DFT results

Calculations on ZnVTeO6 (C2/c) with r2SCAN shifted to the HSE06 gap yield an index of refraction at 589 nm for light polarized 13° from the c-axis of 2.02, a n (λ = 589 nm, E at 14° to a) of 2.29 and a refractive index nb at 589 nm of 2.48.
Calculations on Sc2Hf5N7 (I4/mmm) with anisotropic Eliashberg theory in r2SCAN yield a Tc within anisotropic Migdal-Eliashberg theory at the r2SCAN level of 8.4 K.
Calculations on YZrIn₂ (#65) with r2SCAN meta-GGA yield an Y 4d partial density of states at the Fermi level per eV per Y atom of 0.57, a Zr 4d partial density of states at the Fermi level per eV per Zr atom of 1.12, an In 5s partial density of states at the Fermi level per eV per In atom of 0.038 and an In 5p partial density of states at the Fermi level per eV per In atom of 0.23.
Calculations on C14H20MnN2O10 (P-1) with r2SCAN+rVV10 yield a hole eff. mass (2° from a) of 6.4 m_e and an effective mass of holes at 13° to the c-axis of 41 m_e.
Calculations on Hf₂NiGe (#11) with r2SCAN meta-GGA yield an average Hf Bader charge of 1.52 e, an average Ni Bader charge of -1.55 e and an average Ge Bader charge of -1.50 e.
Calculations on a thin film exposing the (110) face of IrPtGe₄ (approx. thickness 8 Å, Co instead of the outermost Ir) with r2SCAN meta-GGA yield a mean density of states in a window of roughly ±0.2 eV centred on EF of 0.555 states/eV per atom.
Calculations on AgCu(BF₄)₂ (#164) with r2SCAN meta-GGA yield an average Ag Bader charge of 0.86 e, an average Cu Bader charge of 0.89 e, an average B Bader charge of 2.52 e and an average F Bader charge of -0.85 e.
Calculations on MgBe₂Se₃ (#9) with r2SCAN meta-GGA yield a net magnetization of 0.00 Bohr magnetons per atom.
Calculations on the CuRh(SO₄)₂(001) surface (#12) (outermost layer half a plane of Cu, subsurface O) with r2SCAN meta-GGA yield a mean in-plane tensile surface stress of -0.5 N/m.
With r2SCAN shifted to the HSE06 gap, we obtain for PaIO₆ (#148) a lowest photon energy with direct absorption coefficient α_dir ≥ 1 μm⁻¹ of 4.33 eV, a calculated absorption onset energy minus bandgap of 0.23 eV, a lowest photon energy with direct absorption coefficient α_dir ≥ 10 μm⁻¹ of 5.16 eV, a direct-transition absorption coefficient α(589 nm) of 0.00 per μm and a maximum theoretical PV efficiency for a 0.5-micrometer-thick absorber (direct absorption only) of 0.0 %.
Calculations on Ni₂Cu₂H₃ (#65) with r2SCAN meta-GGA yield a calculated bandgap of 0.00 eV.
With r2SCAN meta-GGA, we obtain for BaCaHfZrO₆ (#216) a magnitude of the O quadrupole coupling constant of 1.32 MHz and a highest nuclear quadrupole resonance frequency of oxygen of 0.370 MHz.
With r2SCANh, we obtain for Pb₅S₂I₆ (#12) a ΔHf of -0.75 eV/atom.
Calculations on the point defect C_As in Ba₃Al₃As₅ (#167) (Wyckoff site 36f, x = 0.06, y = 0.2, z = 0.31, optimal growth conditions for forming this defect) with r2SCAN+rVV10 with HSE06 band edges (remark: further charges may be stable) yield an E_form (EF at midgap) of 1.66 eV.
Calculations on Ca₃Zr₂NbN₆ (#12) with r2SCAN meta-GGA yield a Drude plasma energy ħΩ_p of 3.52 eV, an rms band velocity at the Fermi level of 6.02 ×10⁵ m/s, a product of electrical resistivity ρ and carrier mean free path λ of 24.3 ×10⁻¹⁶ Ω m², a minimum unscreened plasma frequency of 3.38 eV, a largest principal value of ωp of 3.70 eV and a resistivity × MFP along the best axis of 22.0 ×10⁻¹⁶ Ω m².
Calculations on HfTaB₄ (#191) with r2SCAN, with independent particles yield a film extinction coefficient at 365 nm of 2.29 and a real part of the film's complex refractive index at 365 nm of 2.59.
With r2SCAN meta-GGA, we obtain for Sr3MgRu2O9 (P21/c) a V/N of 12.2 Å3/atom.
Calculations on Cu₃Zr₂TiN₆ (#12) with DFT (PBEsol) yield a lowest ω_opt(Γ) (< 0 if imaginary) of -91.13 cm-1.
With r2SCAN meta-GGA, we obtain for Eu2RhSbO7 (Imma) a μ_Rh of -0.22 Bohr magnetons.
Calculations on CoNiO₃ (#148) with HSE06 hybrid DFT yield a net magnetization of 0.20 Bohr magnetons per atom.
Calculations on Nb₆CoSn₂ (#189) with r2SCAN meta-GGA yield an electric field gradient Vzz at Co of 0.59 ×10²¹ V/m², a quadrupole asymmetry parameter for cobalt of 0.00, a magnitude of the Co quadrupole coupling constant of 6.03 MHz, a highest nuclear quadrupole resonance frequency of cobalt of 1.29 MHz, an electric field gradient Vzz at Sn of 11.4 ×10²¹ V/m² and a quadrupole asymmetry parameter for tin of 0.00.
With r2SCAN+rVV10, we obtain for Pt(001) on top of BaO(110) (rock salt structure) (remark: this method failed a lab check: a work of adhesion's change between two substrates) a work of interfacial separation per unit area of 1.63 J/m2, a work of adhesion Wad (at most 2γ_metal) of 1.63 J/m2 and an angle of contact of 110 degrees.
Calculations on ScNi₂Al₂Si (#139) with a learned potential, on a structure that the potential relaxed and DFT didn't yield a volume after relaxation with a machine-learning interatomic potential instead of DFT of 14.22 Å3/atom, a formation energy from a machine-learning potential on its own relaxed structure without DFT relaxation of -0.494 eV/atom and a machine-learned force field energy above the hull of competing phases (MLFF-optimised geometry, not optimised by DFT) of 242 meV/atom.
With r2SCAN meta-GGA, we obtain for NbRh₇ (#225) a NN Nb–Rh separation of 2.71 Å and a shortest Rh–Rh bond length of 2.71 Å.
Calculations on the TaAlSi(0001) surface (#153) (film thickness 11.2 Å) with rev-vdW-DF2 yield a mean density of states in a window of roughly ±0.2 eV centred on EF of 0.510 states/eV per atom.
Calculations on the LiSr₄Si₄N₈F(110) surface (#104) (outermost layer half a plane of N, subsurface Si, from the bulk band edges) with r2SCAN meta-GGA yield a conduction band minimum below the vacuum level of 1.39 eV.
With r2SCAN+SOC, we obtain for AgInTe₂ (silver indium telluride) (#33) (remark: The undoped crystal's own electrons and holes change the coefficient by 10 μV/K or more up to 10¹⁸ per cm³ at 600 K and up to 10¹⁹ at 900 K, and the second set's often at heavier doping and lower temperature too. Those values, of which some even have their sign reversed, hang on the gap, and on giving electrons and holes the same relaxation time. r2SCAN usually makes a gap too narrow. HSE06 gives these bands a gap of 0.85 eV) a ratio of electrical conductivity to relaxation time at 300 K without doping of 7.7e-05 ×10¹⁸ per Ω m s, a ratio of electrical conductivity to relaxation time at 600 K without doping of 0.024 ×10¹⁸ per Ω m s and a ratio of electrical conductivity to relaxation time at 900 K without doping of 0.20 ×10¹⁸ per Ω m s.
Calculations on an orthorhombic YSi(111)/cubic InSb(110) stack with r2SCAN+rVV10 yield a shortest nearest-neighbor distance across the interface of 2.66 Å and an interfacial dipole of -0.59 eV.
Calculations on PdAg (C2/m) with r2SCAN meta-GGA yield an average Pd Bader charge of -0.12 e and an average Ag Bader charge of 0.12 e.
With r2SCAN+rVV10, we obtain for BaIn2Te4 (P4/nbm) (at 300 K) a κph of 1.6 W m-1 K-1, a lattice thermal conductivity κ_pure of isotopically pure material of 1.6 W m-1 K-1, a κ_lat (grain size 100 nm) of 1.1 W m-1 K-1, a lattice thermal diffusivity (D_lat) of 1.5 mm²/s, a ρc_v of 1.08 MJ/(m³ K) and a specific-heat-weighted anharmonic phonon linewidth in percent of frequency of 1.7.
Calculations on BiMg₂CrO₆ (#63) with r2SCAN+U (remark: has imaginary modes; without LO-TO splitting) yield a maximum zone-center phonon frequency (no LO-TO splitting) of 942 cm-1.
Calculations on Mg₂Zn₃SSe₄ (#160) with PBE0 yield a calculated bandgap of 3.30 eV.